TmLu3Al8 (space group Pmmm) by r2SCAN => unit cell volume 235.1 Å³, number of atoms in the cell 12
Ga3BNSb3 (space group #38) by vdW-DF2 => volume of the unit cell (16 atoms) 384.6 Å³, volume per atom 24.04 Å³